{"formula": "Cu2ZnSiSe4", "sg": "Pmn21", "case": "Ga substituting for Cu, 1 in 8", "xc": "r²SCAN", "remark": "doubtful: a label or description may not fit the structure that was computed", "mean distance between the dopant and its 4 nearest neighbours [Å]": 2.629}